Simulation summary

La7O12Y [Pm] was studied in PET-OMAD-S (machine-learned potential), where its cell volume V equals 309.7 Å³, its number of atoms in the cell equals 20 and its volume per atom equals 15.48 Å³. Within r2SCAN+rVV10, ordered Cd0.5Zn0.5Sb2 [F222] is found to have a unit-cell volume (24 atoms) of 701.5 Å³. CKNO5 [P1] was studied in r2SCAN, where its cell volume V (8 atoms) equals 129.4 Å³. Au4CuSi [P4/mmm] was studied in r2SCAN, where its unit-cell volume (Z = 1) equals 106.0 Å³. Ga3Hf3NiRh2 [P-62m] was studied in r2SCAN, where its unit-cell volume equals 145.2 Å³ and its number of formula units Z equals 1. Within r2SCAN, SrIr4Zn8 [I4/mmm] is found to have a unit cell volume (Z = 2) of 414.4 Å³ and a volume per atom of 15.94 Å³. Within r2SCAN, W4NiRhAl6 [P-3m1] is found to have a volume of the conventional unit cell of 167.4 Å³ and a number of atoms in the cell of 12. In3Pt2Sc2Ti [Amm2] was studied in r2SCAN, where its volume of the conventional unit cell (Z = 2) equals 311.8 Å³ and its volume per atom equals 19.49 Å³. Ta2CoZn [P4/mmm] was studied in r2SCAN, where its cell volume V equals 59.26 Å³ and its number of atoms in the cell equals 4. As3IrSi3 [Cmc21] was studied in r2SCAN, where its conventional cell volume (28 atoms) equals 523.9 Å³ and its volume per atom equals 18.71 Å³. Within r2SCAN, AuBa2 [P4/nmm] is found to have a cell volume (Z = 2) of 290.8 Å³ and a volume per atom of 48.47 Å³. zinc-blende ZnSe [F-43m] was studied in PBE, where its unit-cell volume equals 188.3 Å³ and its number of atoms in the cell equals 8. Within PBEsol, NbRu5 [Cmmm] is found to have a unit-cell volume of 168.6 Å³ and a number of formula units Z of 2. Within WC, InB3Sb2As2 [R3m] is found to have a unit cell volume (hexagonal axes, Z = 3) of 468.5 Å³. As3Ga4P [P-43m] was studied in GFN1-xTB (tight binding), where its conventional cell volume equals 188.7 Å³, its number of formula units Z equals 1 and its volume per atom equals 23.59 Å³. Within WC, YHg [Pm-3m] is found to have a unit cell volume (2 atoms) of 49.56 Å³ and a volume per atom of 24.78 Å³. Ba3O5SSc2 [P4/mmm] was studied in r2SCAN, where its cell volume equals 196.5 Å³, its number of atoms in the cell equals 11 and its volume per atom equals 17.86 Å³. Al3Nb2Ni [R-3m] was studied in PBEsol, where its unit cell volume (hexagonal axes, 18 atoms) equals 263.4 Å³. Within PET-OMat-S (machine-learned potential), PdRb2S2 [Cmc21] is found to have a volume of the unit cell (20 atoms) of 559.9 Å³. Within PET-MAD-S 1.6 (machine-learned potential), AlY2Sc [P4/mmm] (remark: doubtful: it relaxed to a cell whose proportions differ from the given one's by over 8%) is found to have a unit cell volume (Z = 1) of 106.3 Å³. Within MACE-MPA-0 (machine-learned potential), CaFe2Si2 [I4/mmm] is found to have a unit cell volume of 153.4 Å³, a number of formula units Z of 2 and a volume per atom of 15.34 Å³. Within r2SCAN0, Cd2Hg2Se5Zn [R3m] is found to have a cell volume (hexagonal axes, 30 atoms) of 823.5 Å³ and a volume per atom of 27.45 Å³. Within PBEsol, HfMg4Sc6Zr [I4/mmm] is found to have a unit-cell volume of 546.4 Å³ and a number of atoms in the cell of 24. O6TaV2 [Pc] was studied in r2SCAN+U, where its conventional cell volume (18 atoms) equals 191.5 Å³ and its volume per atom equals 10.64 Å³.